DFT results

orthorhombic ordered Mg₀.₆Zn₀.₄O [Immm] was studied in PET-OMat-S (machine-learned potential), where its orientation-averaged phonon thermal conductivity at room temperature equals 8.357 W/(m K) and its mean phonon thermal conductivity κph at room temperature, excluding phonon-isotope scattering equals 8.489 W/(m K).